Computed values

HSE06 gives CsLi3Ca4Br12 [Im-3] a computed lowest direct bandgap of 5.90 eV and a computed band gap including spin-orbit coupling of 5.69 eV.

r²SCAN predicts that Ca4LaAg2 [P21/m] has a distance between the nearest calcium and silver atoms of 3.04 Å and a distance between the nearest lanthanum and silver atoms of 3.22 Å.

r²SCAN predicts that Y2IrAu [P4/mmm] has an unscreened free-electron (Drude) plasma energy of 6.17 eV, a lowest unscreened intraband plasma energy over electric-field directions of 6.07 eV, a lowest plasmon energy of 12.13 eV, a localised surface plasmon Q factor (−ε_1/ε_2) for 633 nm light of 0.44, a solar absorptivity of the opaque material of 38 % and a luminous transmittance of a 10 nm thick film of 48 %.

r²SCAN gives Ir3PdAl4 [P4/mmm] an optical reflectivity R at 450 nm of 36 %, an optical reflectivity R at 550 nm of 42 %, an optical reflectivity R at 633 nm of 49 % and an optical reflectivity R at 650 nm of 51 %.